Computed values

We ran HSE on a random alloy of ZnSiAsP (I-42d) and found that its gaps to the conduction edge at other points (near k = (0.07, 0, 1)) is 1.99 eV. When Y2Pd2In (C2/c, no. 15) is calculated with r²SCAN, the interband ε2 (3 eV) is 6.9 and the interband ε2 (5 eV) is 7.3. When Mn2Pd9I (P-4m2) is calculated with r²SCAN, the bulk modulus is 62 GPa. When SrBiSbO6 (P-31c, no. 163) is calculated with r²SCAN, the elastic constant (C11) is 207 GPa, the elastic constant (C12) is 103 GPa, the elastic constant (C13) is 50.7 GPa, the elastic constant (C33) is 93.5 GPa, the elastic constant (C44) is 39.3 GPa and the elastic constant (C15) is 13.4 GPa. When NbCrB3 (Cmcm, no. 63) is calculated with r²SCAN, the elastic constant (C44) is 236 GPa, the elastic constant (C55) is 249 GPa and the elastic constant (C66) is 226 GPa. When Y4CuGe8 (Pmm2, no. 25) is calculated with r²SCAN, the plasma frequency is 4.30 eV, the rms Fermi velocity is 6.84 ×10⁵ m/s, the resistivity times mean free path is 20.2 ×10⁻¹⁶ Ω m², the lowest plasma frequency is 1.53 eV, the highest plasma frequency is 5.39 eV and the resistivity times mean free path along best axis is 13.0 ×10⁻¹⁶ Ω m². When ordered In0.2Al0.8P (Imm2, no. 44) (+6.75% shear strain between [100] and [001]) is calculated with rev-vdW-DF2, the calculated smallest direct gap is 1.445 eV. We ran a hydrogen-like model (on r²SCAN's band mass) on calcium-site aluminum (Al(Ca)) in SrCaCdF6 (P-3m1, no. 164) (remark: a hydrogen-like estimate) and found that its Al's donor level below the conduction-band bottom, by HSE06 is 0.18 eV and its defect's deepest level by HSE06, from the nearer band edge is 0.18 eV.